Calculations on AgOF₂ (C2) with r²SCAN+rVV10 yield a vibrational entropy (50 K) of 21.2 J/(mol K), a vibrational entropy (100 K) of 50.4 J/(mol K), a vibrational entropy (200 K) of 96.8 J/(mol K), a vibrational entropy (298 K) of 129.6 J/(mol K), a vibrational entropy (600 K) of 193.2 J/(mol K) and a vibrational entropy (1000 K) of 242.4 J/(mol K).
With r²SCAN+rVV10, we obtain for NaBrO₂·3H₂O (P1̄) a vibrational entropy (50 K) of 29 J/(mol K), a vibrational entropy (100 K) of 75 J/(mol K), a vibrational entropy (200 K) of 159 J/(mol K), a vibrational entropy (298 K) of 225 J/(mol K), a vibrational entropy (600 K) of 372 J/(mol K) and a vibrational entropy (1000 K) of 499 J/(mol K).
Calculations on CoFeF₄ (P2₁/c) with r²SCAN+U yield a vibrational entropy (50 K) of 8.4 J/(mol K), a vibrational entropy (100 K) of 36.6 J/(mol K), a vibrational entropy (200 K) of 96.6 J/(mol K), a vibrational entropy (298 K) of 144.0 J/(mol K), a vibrational entropy (600 K) of 240.6 J/(mol K) and a vibrational entropy (1000 K) of 315.0 J/(mol K).
With r2SCAN, we obtain for Ba4GaTaO8 (Cmmm) a vibrational entropy (50 K) of 32 J/(mol K), a vibrational entropy (100 K) of 109 J/(mol K), a vibrational entropy (200 K) of 252 J/(mol K), a vibrational entropy (298 K) of 361 J/(mol K), a vibrational entropy (600 K) of 584 J/(mol K) and a vibrational entropy (1000 K) of 756 J/(mol K).
With r²SCAN+U, we obtain for Fr₂LiCeBr₆ (Fm3̄m) a vibrational entropy (50 K) of 147 J/(mol K), a vibrational entropy (100 K) of 278 J/(mol K), a vibrational entropy (200 K) of 437 J/(mol K), a vibrational entropy (298 K) of 533 J/(mol K), a vibrational entropy (600 K) of 706 J/(mol K) and a vibrational entropy (1000 K) of 833 J/(mol K).
With r2SCAN, we obtain for Zn2SiF8 (C2/m) a vibrational entropy (50 K) of 15 J/(mol K), a vibrational entropy (100 K) of 57 J/(mol K), a vibrational entropy (200 K) of 150 J/(mol K), a vibrational entropy (298 K) of 228 J/(mol K), a vibrational entropy (600 K) of 395 J/(mol K) and a vibrational entropy (1000 K) of 529 J/(mol K).
Calculations on TaV₂ Laves phase (Fd3̄m) with r2SCAN yield a vibrational entropy (50 K) of 6.6 J/(mol K), a vibrational entropy (100 K) of 26.7 J/(mol K), a vibrational entropy (200 K) of 64.5 J/(mol K), a vibrational entropy (298 K) of 91.2 J/(mol K), a vibrational entropy (600 K) of 141.3 J/(mol K) and a vibrational entropy (1000 K) of 179.1 J/(mol K).
With r²SCAN+rVV10, we obtain for Tl₂GeS₃ (P1̄) a vibrational entropy (50 K) of 64.8 J/(mol K), a vibrational entropy (100 K) of 124.2 J/(mol K), a vibrational entropy (200 K) of 205.2 J/(mol K), a vibrational entropy (298 K) of 259.2 J/(mol K), a vibrational entropy (600 K) of 359.4 J/(mol K) and a vibrational entropy (1000 K) of 435.0 J/(mol K).
Calculations on AgCu₂MnS₄ (I4̄2m) with r2SCAN yield a vibrational entropy (50 K) of 44.0 J/(mol K), a vibrational entropy (100 K) of 104.8 J/(mol K), a vibrational entropy (200 K) of 204.0 J/(mol K), a vibrational entropy (298 K) of 273.6 J/(mol K), a vibrational entropy (600 K) of 407.2 J/(mol K) and a vibrational entropy (1000 K) of 508.0 J/(mol K).
With r2SCAN, we obtain for pyrite-type SiN₂ a vibrational entropy (50 K) of 0.0 J/(mol K), a vibrational entropy (100 K) of 0.9 J/(mol K), a vibrational entropy (200 K) of 6.9 J/(mol K), a vibrational entropy (298 K) of 17.4 J/(mol K), a vibrational entropy (600 K) of 51.6 J/(mol K) and a vibrational entropy (1000 K) of 84.9 J/(mol K).
With r2SCAN, we obtain for ordered Mg₀.₅Hg₀.₅S (P3m1) a vibrational entropy (50 K) of 13.8 J/(mol K), a vibrational entropy (100 K) of 28.2 J/(mol K), a vibrational entropy (200 K) of 52.2 J/(mol K), a vibrational entropy (298 K) of 69.6 J/(mol K), a vibrational entropy (600 K) of 102.8 J/(mol K) and a vibrational entropy (1000 K) of 127.8 J/(mol K).
Calculations on Hg₃AsSe₄I (P6₃mc) with r²SCAN+rVV10 yield a vibrational entropy (50 K) of 105.3 J/(mol K), a vibrational entropy (100 K) of 207.9 J/(mol K), a vibrational entropy (200 K) of 343.8 J/(mol K), a vibrational entropy (298 K) of 428.4 J/(mol K), a vibrational entropy (600 K) of 583.2 J/(mol K) and a vibrational entropy (1000 K) of 696.6 J/(mol K).